Crystal  Symmetry  Theory  Result
triclinic RhSbTeO6  No. 2  r²SCAN+rVV10  cell volume (36 atoms) 432.0 Å³; volume per atom 12.00 Å³
trigonal In2AgAuPd  No. 156  DFT (PBEsol)  unit-cell volume (Z = 1) 98.69 Å³; volume per atom 19.74 Å³
monoclinic scandium oxyiodide (ScOI)  No. 12  r²SCAN+rVV10  volume of the unit cell (24 atoms) 534.7 Å³; volume per atom 22.28 Å³
orthorhombic CdMg3CsSb3  No. 25  r2SCAN meta-GGA  unit-cell volume 259.1 Å³; number of formula units Z 1